Calculated properties

Crystal	Space group	System	Theory	Calculated E_gap [eV]	observed
NiGa2Se4	P-3m1	-	r2SCAN+rVV10	0.9	-
CdZrZn₂	P4/mmm	on the lattice of MgZrZn2	WC	0.0	-
SrRh2Ge2	I4/mmm	-	HSE	0.0	-
MgSiO3 post-perovskite	Cmcm	+2.25% shear strain between [010] and [100]	DFT-LDA	5.3	unstrained MgSiO3 (enstatite, Pbca): band gap = 8.8 eV (300 K, normal-incidence specular reflectance)
KLi2Sb	-	(010) film, about 14 Å thick (on the ordered crystal's own axes), with Na for the outermost Li	GW (G0W0 from PBE)	1.3	-
MgPb₄Se₅	C2/m	(100) facet, 12.2 Å film	r²SCAN	1.3	-
cubic ZnIn2S4	Fd-3m	-	HSE	2.4	band gap = 2.4 eV (spinel, 80 K, photoluminescence and resonant Raman)
C₁₈H₁₂N₄	P1̄	at 0.5 GPa	r2SCAN+rVV10	1.6	-